Computed values

* cubic AlAgLi2 in F-43m: DFT-r2SCAN volume of the conventional unit cell 246.7 Å³, number of atoms in the cell 16
* C7H9NO2S in P1: SevenNet-0+D3(BJ) (machine-learned potential) volume of the conventional unit cell (40 atoms) 366.6 Å³
* orthorhombic Sn8PdCu in C222: SevenNet-l3i5 (machine-learned potential) volume of the conventional unit cell 494.8 Å³, number of atoms in the cell 20, volume per atom 24.74 Å³
* monoclinic VTiB2 in P21/c: DFT-r2SCAN volume of the conventional unit cell (Z = 4) 156.6 Å³, volume per atom 9.786 Å³
* tetragonal AlPdLaSi2 in I-4m2: DFT-r2SCAN volume of the conventional unit cell (10 atoms) 183.6 Å³
* Ti2Ni3 in Cmcm: DFT-r2SCAN volume of the conventional unit cell (20 atoms) 252.2 Å³
* monoclinic Ti8Si2C3N in Cm: DFT-PBEsol volume of the conventional unit cell 343.7 Å³, number of formula units Z 2
* cubic CuRhZrSc in F-43m: r²SCAN+D3(BJ)-ATM volume of the conventional unit cell 272.3 Å³, number of formula units Z 4, volume per atom 17.02 Å³
* cubic AuNi4Mn in F-43m: DFT-r2SCAN volume of the conventional unit cell (24 atoms) 295.4 Å³
* stishovite (SiO2) in P42/mnm: rigid-ion Morse (force field) volume of the conventional unit cell (6 atoms) 50.12 Å³, volume per atom 8.353 Å³
* monoclinic Sc4O4I3Br in Cm: DFT (LDA) volume of the conventional unit cell 494.0 Å³, number of atoms in the cell 24, volume per atom 20.58 Å³
* Ti6Al2C in Fm-3m: DFT-PBEsol volume of the conventional unit cell (Z = 4) 543.7 Å³
* tetragonal Li2Cs3Cl5 in P-4m2: r²SCAN+rVV10 volume of the conventional unit cell 567.4 Å³, number of formula units Z 2
* tetragonal SnIn2ZnP4 in I-4: DFT-r2SCAN volume of the conventional unit cell (16 atoms) 384.6 Å³, volume per atom 24.04 Å³
* rhombohedral Ru3Pr3I in R-3m: DFT-PBEsol volume of the conventional unit cell (hexagonal axes, 42 atoms) 1114 Å³
* yavapaiite-type BaZrP2O8: DFT-r2SCAN volume of the conventional unit cell 360.5 Å³, number of formula units Z 2